Calculated properties

Compound	Space group	Functional	Formation energy from the elements [eV atom⁻¹]
LiVF6	P21	r2SCAN+U+rVV10	-2.88